As measured, HBO2 (phase not stated) has a standard entropy of 38 J/(mol K) (298 K). a learned potential, harmonic, on a structure that the potential relaxed and DFT didn't gives HBO$_2$ (metaboric acid) (space group P1, No. 1) an upper edge divided by lower edge of the lowest-frequency gap in the phonon spectrum computed with a machine-learning force field (1 without a gap) of 1.01, a zero-point vibrational energy (ZPVE) from a machine-learning interatomic potential of 177.0 meV per atom and a MLIP vibrational entropy S$_{vib}$ at 298 K of 30.4 J/(mol K). DFT-r2SCAN gives U2Np3ScP6 (space group C2/m) an energy above hull (E$_{hull}$) of 14 meV per atom, a cohesive energy of the solid of 5.52 eV/atom, a total DOS at the Fermi energy of 0.52 per eV per atom, a bare linear specific-heat coefficient γ$_b$ of 14.5 mJ/(mol K²), a calculated density of 8.58 g/cm3 and a formation energy with SOC of -1.475 eV/atom. DFT-r2SCAN predicts that NaCr$_2$Se$_4$ (space group P2/m, No. 10) has an energy above hull (E$_{hull}$) of 16 meV per atom, a cohesive energy of the solid of 3.51 eV/atom, a total DOS at the Fermi energy of 0.34 per eV per atom, a bare linear specific-heat coefficient γ$_b$ of 5.67 mJ/(mol K²) and a calculated density of 4.60 g/cm3. DFT-r2SCAN predicts that Y$_2$NiZn$_2$ (space group C2/m, No. 12) has an energy above hull (E$_{hull}$) of 36 meV per atom, a cohesive energy of the solid of 3.56 eV/atom, a total DOS at the Fermi energy of 0.70 per eV per atom, a bare linear specific-heat coefficient γ$_b$ of 8.30 mJ/(mol K²) and a calculated density of 6.04 g/cm3.